Simulation summary

Formula & Space group & Theory & Result \\
\hline
pyrite-type GeO2 & - & DFT-r2SCAN & unit cell volume (Z = 4) 103.4 Å³ \\
rhombohedral CuAg3In4Te8 & R3m & DFT-r2SCAN & unit cell volume (hexagonal axes) 1591 Å³; number of formula units Z 3 \\
cubic Na3LiCa4Tl4Sn4 & P-43m & DFT-PBEsol & unit cell volume 421.8 Å³; number of formula units Z 1 \\
trigonal Na2BaS2 & P-3m1 & r²SCAN+rVV10 & unit cell volume 133.3 Å³; number of formula units Z 1 \\
ilmenite-type NaNbO3 & - & MACE-MPA-0 (machine-learned potential) & unit cell volume (hexagonal axes) 405.7 Å³; number of formula units Z 6 \\
rhombohedral BaHgO2 & R-3m & PET-MAD-S 1.6 (machine-learned potential) & unit cell volume (hexagonal axes) 286.2 Å³; number of atoms in the cell 12; volume per atom 23.85 Å³ \\
orthorhombic AsOF & Pnma & PBEsol+D3(BJ) & unit cell volume 161.8 Å³; number of atoms in the cell 12 \\
tetragonal AlBN2 & P-4m2 & MACE-MPA-0 (machine-learned potential) & unit cell volume (Z = 1) 32.58 Å³; volume per atom 8.146 Å³ \\